Simulation summary

## orthorhombic BaV4C4 (Cmcm)
r²SCAN results
volume of the conventional unit cell: 533.5 Å³
number of formula units Z: 4

## trigonal Ru3Ag2Co7 (P3m1)
GGA-PBEsol results
volume of the conventional unit cell: 147.5 Å³
number of atoms in the cell: 12

## tetragonal YFeGa (P4/nmm)
rSCAN results
volume of the conventional unit cell (6 atoms): 113.2 Å³

## Li6O(AsO4)Br (F-43m)
r²SCAN results
volume of the conventional unit cell: 599.0 Å³
number of atoms in the cell: 52

## tetragonal Y2CoIn (P4/mmm)
r²SCAN results
volume of the conventional unit cell (Z = 1): 92.88 Å³
volume per atom: 23.22 Å³

## SrMg2Ir4Si4 (I-42m)
r²SCAN results
volume of the conventional unit cell: 394.0 Å³
number of formula units Z: 2
volume per atom: 17.91 Å³

## tetragonal MnFeCo (I4mm)
GGA-PBEsol results
volume of the conventional unit cell: 66.33 Å³
number of atoms in the cell: 6
volume per atom: 11.06 Å³

## trigonal Au3Cu3In2Sn (P3m1)
SevenNet-0 (machine-learned potential) results
remark: doubtful: it relaxed to a cell whose proportions differ from the given one's by over 8%
volume of the conventional unit cell (Z = 1): 177.8 Å³
volume per atom: 19.75 Å³

## monoclinic YSc2Al3N6 (Cm)
PET-MAD-S 1.6 (machine-learned potential) results
volume of the conventional unit cell (Z = 2): 261.0 Å³
volume per atom: 10.88 Å³

## tetragonal K2Co(CO3)2 (I-42d)
r2SCAN+rVV10 results
volume of the conventional unit cell: 606.8 Å³
number of formula units Z: 4

## trigonal PbSiCSn (P3m1)
GGA-PBEsol results
volume of the conventional unit cell (Z = 3): 250.4 Å³

## trigonal HgZn2Te3 (P3m1)
Stillinger-Weber (force field) results
volume of the conventional unit cell: 180.2 Å³
number of formula units Z: 1

## LiCu3SiSe4 (Pnma)
r²SCAN results
volume of the conventional unit cell (36 atoms): 689.8 Å³

## tetragonal WFe2Ni (I4/mmm)
AM05 results
volume of the conventional unit cell (Z = 2): 92.10 Å³

## hexagonal Pd4GeSi (P-6)
r²SCAN results
volume of the conventional unit cell: 262.6 Å³
number of atoms in the cell: 18

## tetragonal GeSi3 (P-4m2)
LDA results
volume of the conventional unit cell (4 atoms): 80.81 Å³

## BaTa2O6 (P4/m)
r²SCAN results
volume of the conventional unit cell (Z = 5): 626.9 Å³

## trigonal Ge5Si7 (P3m1)
PET-OMAD-S (machine-learned potential) results
volume of the conventional unit cell: 252.6 Å³
number of atoms in the cell: 12
volume per atom: 21.05 Å³

## Zr6CoAl2 (P-62m)
r²SCAN results
volume of the conventional unit cell (9 atoms): 181.6 Å³

## tetragonal Pd6NiGa (P4/mmm)
r²SCAN results
volume of the conventional unit cell: 114.3 Å³
number of formula units Z: 1
volume per atom: 14.29 Å³

## tetragonal TaCu2Al (P4mm)
r²SCAN results
volume of the conventional unit cell (4 atoms): 55.35 Å³

## triclinic C10H8Cl2AgI2N2 (P-1)
r2SCAN+D3(BJ)-ATM results
volume of the conventional unit cell: 345.3 Å³
number of atoms in the cell: 25
volume per atom: 13.81 Å³

## hexagonal Ag3Ta7O19 (P63/m)
r2SCAN+rVV10 results
volume of the conventional unit cell: 694.8 Å³
number of atoms in the cell: 58

## MnIrSn (F-43m)
GGA-PBEsol results
volume of the conventional unit cell (12 atoms): 223.1 Å³